DFT results

1. MoS2, 2D sheet, two layers, parallel, S over a hollow: MACE-MPA-0+D3(BJ) (machine-learned potential) binding energy of the two layers 0.562 J/m²
2. GaSe, 2D sheet, two layers, turned 180°, Se over Se: MACE-MPA-0+D3(BJ) (machine-learned potential) binding energy of the two layers 0.168 J/m²
3. BiSbSe3, sheet, two layers, turned 180°, Se over a deeper Se: r2SCAN+D3(BJ) binding energy of the two layers 0.310 J/m²
4. WS2, sheet, two layers, turned 180°, S over W: optB88-vdW binding energy of the two layers 0.432 J/m²